Simulation summary

According to r²SCAN+rVV10, Ba2HgO2At2 (space group C2/m) has an electron occupation of the 5p subshell per barium atom of 5.9, a normalized first moment of the occupied Ba 5p projected density of states about the VBM of -11.37 eV, an electron occupation of the 5d subshell per mercury atom of 9.7, a normalized first moment of the occupied Hg 5d projected density of states about the VBM of -6.01 eV, an electron occupation of the 2p subshell per oxygen atom of 5.3 and a normalized first moment of the occupied O 2p projected density of states about the VBM of -1.77 eV.
According to r²SCAN+rVV10, KSb2F7 (space group P21/c) has an electron occupation of the 3p subshell per potassium atom of 6.0, a normalized first moment of the occupied K 3p projected density of states about the VBM of -10.51 eV, an electron occupation of the 5s subshell per antimony atom of 1.6, a normalized first moment of the occupied Sb 5s projected density of states about the VBM of -5.12 eV, an electron occupation of the 5p subshell per antimony atom of 1.2 and a normalized first moment of the occupied Sb 5p projected density of states about the VBM of -3.69 eV.
At the r2SCAN level, ZnAu3Ba2 (space group Fmmm, #69) shows an electron occupation of the 5p subshell per barium atom of 6.0, a band center ε_5p − EF of occupied Ba states of -14.06 eV, an electron occupation of the 5d subshell per gold atom of 9.8, a band center ε_5d − EF of occupied Au states of -4.60 eV, an electron occupation of the 3d subshell per zinc atom of 10 and a band center ε_3d − EF of occupied Zn states of -7.69 eV.
According to r2SCAN, Cu3Ti3N (space group Fd-3m, #227) has an electron occupation of the 3d subshell per titanium atom of 2.8, a band center ε_3d − EF of occupied Ti states of -2.12 eV, an electron occupation of the 3d subshell per copper atom of 9.7, a band center ε_3d − EF of occupied Cu states of -3.37 eV, an electron occupation of the 2p subshell per nitrogen atom of 4.2 and a band center ε_2p − EF of occupied N states of -5.32 eV.
According to r2SCAN, Cu2NiP (space group R3m, #160) has an electron occupation of the 3d subshell per nickel atom of 8.9, a band center ε_3d − EF of occupied Ni states of -2.28 eV, an electron occupation of the 3d subshell per copper atom of 9.7, a band center ε_3d − EF of occupied Cu states of -3.12 eV, an electron occupation of the 3p subshell per phosphorus atom of 4.0 and a band center ε_3p − EF of occupied P states of -5.14 eV.
According to r²SCAN+rVV10, BiSn2La6Te3 (space group C2/m, #12) has an electron occupation of the 5s subshell per tellurium atom of 1.6, a band center ε_5s − EF of occupied Te states of -11.85 eV, an electron occupation of the 5p subshell per tellurium atom of 4.5 and a band center ε_5p − EF of occupied Te states of -3.60 eV.
At the r2SCAN level, Ca5Si2As6 (space group Pbam, #55) shows an electron occupation of the 3p subshell per silicon atom of 2.5, an electron occupation of the 4s subshell per arsenic atom of 1.7, a normalized first moment of the occupied As 4s projected density of states about the VBM of -10.47 eV, an electron occupation of the 4p subshell per arsenic atom of 4.4 and a normalized first moment of the occupied As 4p projected density of states about the VBM of -2.35 eV.
According to r²SCAN+rVV10, Tl4GeBr6 (space group P4/mnc, #128) has an electron occupation of the 6s subshell per thallium atom of 1.9, a normalized first moment of the occupied Tl 6s projected density of states about the VBM of -3.90 eV, an electron occupation of the 6p subshell per thallium atom of 0.9, an electron occupation of the 4s subshell per germanium atom of 2.0, a normalized first moment of the occupied Ge 4s projected density of states about the VBM of -6.02 eV and an electron occupation of the 4p subshell per germanium atom of 1.6.
According to r²SCAN+U+rVV10, Mn3MgCl8 (space group R-3m, #166) has an electron occupation of the 3d subshell per manganese atom of 5.2, a normalized first moment of the occupied Mn 3d projected density of states about the VBM of -2.77 eV, an electron occupation of the 3p subshell per chlorine atom of 5.6 and a normalized first moment of the occupied Cl 3p projected density of states about the VBM of -2.57 eV.
At the r2SCAN level, Sn6CuSc2 (space group Cmmm, #65) shows an electron occupation of the 3d subshell per scandium atom of 1.9, a band center ε_3d − EF of occupied Sc states of -1.76 eV, an electron occupation of the 3d subshell per copper atom of 9.7, a band center ε_3d − EF of occupied Cu states of -3.86 eV, an electron occupation of the 5s subshell per tin atom of 1.5 and a band center ε_5s − EF of occupied Sn states of -7.36 eV.
At the r2SCAN level, CoSn (space group Pnma) shows an electron occupation of the 3d subshell per cobalt atom of 7.9, a normalized first moment of the occupied Co 3d projected density of states about the VBM of -1.97 eV, an electron occupation of the 5s subshell per tin atom of 1.5, a normalized first moment of the occupied Sn 5s projected density of states about the VBM of -7.58 eV, an electron occupation of the 5p subshell per tin atom of 2.8 and a normalized first moment of the occupied Sn 5p projected density of states about the VBM of -3.36 eV.
At the r²SCAN+rVV10 level, ordered MgTe0.8S0.2 (space group I-4m2, #119) shows an electron occupation of the 5s subshell per tellurium atom of 1.9, a normalized first moment of the occupied Te 5s projected density of states about the VBM of -9.88 eV, an electron occupation of the 5p subshell per tellurium atom of 5.3, a normalized first moment of the occupied Te 5p projected density of states about the VBM of -1.38 eV, an electron occupation of the 3p subshell per sulfur atom of 5.4 and a normalized first moment of the occupied S 3p projected density of states about the VBM of -2.28 eV.
At the r2SCAN level, ZrNb2Fe9 (space group R-3m) shows an electron occupation of the 4d subshell per zirconium atom of 3.1, a band center ε_4d − EF of occupied Zr states of -2.50 eV, an electron occupation of the 4d subshell per niobium atom of 4.3, a band center ε_4d − EF of occupied Nb states of -2.61 eV, an electron occupation of the 3d subshell per iron atom of 6.8 and a band center ε_3d − EF of occupied Fe states of -2.66 eV.
According to r2SCAN, CaLaMgAl2Si3O13H (space group P2_1/m, #11) has an electron occupation of the 1s subshell per hydrogen atom of 0.4, a normalized first moment of the occupied H 1s projected density of states about the VBM of -6.29 eV, an electron occupation of the 3p subshell per silicon atom of 0.9, a normalized first moment of the occupied Si 3p projected density of states about the VBM of -4.31 eV, an electron occupation of the 2p subshell per oxygen atom of 5.2 and a normalized first moment of the occupied O 2p projected density of states about the VBM of -2.60 eV.
At the r2SCAN level, ZrNbGe (space group Pnma) shows an electron occupation of the 4p subshell per germanium atom of 3.0 and a band center ε_4p − EF of occupied Ge states of -2.85 eV.
According to r²SCAN+rVV10, ZrPbRb2Se4 (space group P2/m, #10) has an electron occupation of the 4p subshell per selenium atom of 4.8 and a normalized first moment of the occupied Se 4p projected density of states about the VBM of -2.47 eV.
At the r2SCAN level, Rh6WV (space group P-6m2, #187) shows an electron occupation of the 3d subshell per vanadium atom of 3.8, a band center ε_3d − EF of occupied V states of -2.28 eV, an electron occupation of the 5d subshell per tungsten atom of 4.7, a band center ε_5d − EF of occupied W states of -3.54 eV, an electron occupation of the 4d subshell per rhodium atom of 8.2 and a band center ε_4d − EF of occupied Rh states of -3.35 eV.
At the r2SCAN level, K6Pb2O5 (space group P-1) shows an electron occupation of the 3p subshell per potassium atom of 5.9, a normalized first moment of the occupied K 3p projected density of states about the VBM of -13.04 eV, an electron occupation of the 6s subshell per lead atom of 1.5, a normalized first moment of the occupied Pb 6s projected density of states about the VBM of -6.42 eV, an electron occupation of the 6p subshell per lead atom of 1.5 and a normalized first moment of the occupied Pb 6p projected density of states about the VBM of -1.86 eV.
At the r2SCAN level, Zn3Mg3Ca (space group P2_1/m, #11) shows an electron occupation of the 3d subshell per zinc atom of 10 and a band center ε_3d − EF of occupied Zn states of -7.69 eV.
According to r2SCAN, NbInF6 (space group R-3m, #166) has an electron occupation of the 2p subshell per fluorine atom of 5.5 and a normalized first moment of the occupied F 2p projected density of states about the VBM of -4.17 eV.
At the r2SCAN level, In3GaF6 (space group Fm-3m) shows an electron occupation of the 5s subshell per indium atom of 1.8, a normalized first moment of the occupied In 5s projected density of states about the VBM of -2.22 eV, an electron occupation of the 5p subshell per indium atom of 0.5, a normalized first moment of the occupied In 5p projected density of states about the VBM of -4.36 eV, an electron occupation of the 4s subshell per gallium atom of 0.4 and a normalized first moment of the occupied Ga 4s projected density of states about the VBM of -7.74 eV.
At the r2SCAN level, Ga6B5O15F3 (space group P6_3/m, #176) shows an electron occupation of the 4s subshell per gallium atom of 0.5, a normalized first moment of the occupied Ga 4s projected density of states about the VBM of -6.12 eV, an electron occupation of the 4p subshell per gallium atom of 0.7, a normalized first moment of the occupied Ga 4p projected density of states about the VBM of -4.05 eV, an electron occupation of the 2p subshell per boron atom of 1.0 and a normalized first moment of the occupied B 2p projected density of states about the VBM of -4.01 eV.
At the r²SCAN+rVV10 level, In2BiTlBr6 (space group P2_1/c, #14) shows an electron occupation of the 6s subshell per thallium atom of 1.9, a normalized first moment of the occupied Tl 6s projected density of states about the VBM of -4.02 eV, an electron occupation of the 6p subshell per thallium atom of 0.8, an electron occupation of the 6s subshell per bismuth atom of 2.0, a normalized first moment of the occupied Bi 6s projected density of states about the VBM of -10.12 eV and an electron occupation of the 6p subshell per bismuth atom of 2.0.
According to r²SCAN+U, FePuF6 (space group P-1) has an electron occupation of the 3d subshell per iron atom of 5.5, a normalized first moment of the occupied Fe 3d projected density of states about the VBM of -7.94 eV, an electron occupation of the 6d subshell per plutonium atom of 0.8, a normalized first moment of the occupied Pu 6d projected density of states about the VBM of -5.86 eV, an electron occupation of the 5f subshell per plutonium atom of 5.1 and a normalized first moment of the occupied Pu 5f projected density of states about the VBM of -0.55 eV.